{"compound": "VMnO₄", "space_group": "Imma, #74", "system": "at 300 K", "method": "r²SCAN+U", "lattice thermal conductivity along the a axis within a single 100 nm grain [W m⁻¹ K⁻¹]": 13, "phonon thermal conductivity in the b direction inside one 100 nm grain [W m⁻¹ K⁻¹]": 9.5, "lattice thermal conductivity along the c axis within a single 100 nm grain [W m⁻¹ K⁻¹]": 2.9}
{"compound": "TaAs₂(201̄) [C2/m] deposited on In(110) [I4/mmm]", "method": "r²SCAN+rVV10", "separation work [J/m2]": 1.37, "shortest interfacial contact distance [Å]": 2.78, "contact potential [eV]": 1.38}
{"compound": "V₂CrO₇", "space_group": "Pa3̄, #205", "method": "r²SCAN+U", "VB effective density of states at 300 K [per cm³]": 1.2e+21, "separation of the two highest valence bands in the VBM spin channel [eV]": 0.00, "energy spacing ΔE between the α- and β-spin valence-band tops [eV]": 0.62}
{"compound": "a-Hf₀.₆La₀.₄OxNy (N/(N+O) = 0.46)", "method": "r²SCAN+rVV10", "remark": "a learned potential made the glass", "mass per unit volume [g cm⁻³]": 8.09}